First-principles data

r2SCAN+rVV10 gives In₆IrSe₂S (space group P1) a shear elastic modulus of 15.4 GPa, a Young modulus of 41.1 GPa, a Poisson's coefficient ν of 0.33, a crystallographic density D_x of 6.61 g cm⁻³, a bulk modulus (K) of 37.8 GPa and a universal anisotropy index A^U of 1.0. DFT (r2SCAN) predicts that the (100) surface of Sc3IrO (space group Cmcm) (ending in Sc3IrO over Sc3IrO) has a γ_surf of 1.5 J m-2. DFT (r2SCAN) predicts that Zn₂AlO₂N (space group Cmc2₁) has a maximum longitudinal piezoelectric coefficient e_33* of 0.86 C/m², a largest longitudinal piezoelectric charge coefficient of 5.2 pC/N, a max. shear d coefficient of 8.5 pC/N, an abs(d_h) of 1.2 pC/N, a longitudinal piezoelectric g constant maximised over direction of 52.8 mV m/N and a largest squared electromechanical coupling coefficient for thickness vibration of 2.8 %. DFT (r2SCAN) predicts that Rh₂AuZn₃ (space group P4/mmm) has a ρλ product along the least favorable axis of 19.9 ×10⁻¹⁶ Ω m². r2SCAN with HSE06 band edges predicts that Cu₁₀Te₄S₁₃ (space group Cm) has a Fermi-level limit for hole doping measured upward from the top of the valence band of -0.21 eV and an n-type doping limit (E_CBM − E_F) of 0.44 eV. r2SCAN and r2SCAN+rVV10 gives Janus SnSeS an electronic contribution to the dielectric constant of 7.90, a lattice contribution to the permittivity ε_latt of 6.99, an optical index n of 2.81, a birefringence of 0.473, a reflectivity below the band gap of 0.226 and an α_e of 12.3 Å³ per formula unit. r2SCAN with HSE06 band edges predicts that a H interstitial defect in Ca₂ScSbO₆ (space group P2₁/c) has a no. of unpaired e⁻ (charge +1) of 0.00, a no. of unpaired e⁻ (charge 0) of 1 and a no. of unpaired e⁻ (charge -1) of 0.00. r2SCAN shifted to the HSE06 gap predicts that GdLu(PO₄)₂ (space group I4̄m2) has a direct absorption edge (α = 1 μm⁻¹) of 7.92 eV, a computed absorption onset relative to the band gap of 0.05 eV, a direct absorption edge (α = 10 μm⁻¹) of 9.38 eV, an optical absorption coefficient for vertical transitions at a wavelength of 589 nm of 0.00 per μm and an ideal solar cell efficiency η (thickness L = 0.5 μm, direct absorption) of 0.0 %. r2SCAN+U predicts that NiMn₄O₈ (space group C2/m) has a nickel electric field gradient (V_zz) of 2.39 ×10²¹ V/m², a Ni-site field-gradient asymmetry parameter of 0.71, a modulus of the nickel nuclear quadrupole coupling e²Qq/h of 9.34 MHz and a frequency of the uppermost Ni NQR line of 5.05 MHz. DFT (r2SCAN) predicts that CoMn2FeN4 (space group I-4) has a shear elastic modulus of 56.1 GPa, a Young modulus of 151 GPa, a Poisson's coefficient ν of 0.35, a crystallographic density D_x of 5.54 g cm⁻³, a bulk modulus (K) of 168 GPa and a universal anisotropy index A^U of 0.55. DFT (r2SCAN) gives CaLa₈Co₂ (space group C2/m) an ε_1 at 633 nm of -6.1 and an imaginary part of the dielectric function at 633 nm of 24. DFT (r2SCAN) gives Y₄InSi₃ (space group Pmm2) a ρλ product along the least favorable axis of 65.5 ×10⁻¹⁶ Ω m².